Computed values

SnLaF₇ (P2₁/c), electrons in the conduction band | r2SCAN + SOC | Seebeck coefficient at 600 K (doping 1e+18 per cm³) -573 μV/K | Seebeck coefficient at 600 K (doping 1e+19 per cm³) -375 μV/K | Seebeck coefficient at 600 K (doping 1e+20 per cm³) -186 μV/K
CuYOSe (P4/nmm), hole carriers | r2SCAN + SOC | Seebeck coefficient at 600 K (doping 1e+18 per cm³) 684 μV/K | Seebeck coefficient at 600 K (doping 1e+19 per cm³) 486 μV/K | Seebeck coefficient at 600 K (doping 1e+20 per cm³) 294 μV/K | Seebeck coefficient at 600 K (doping 1e+21 per cm³) 127 μV/K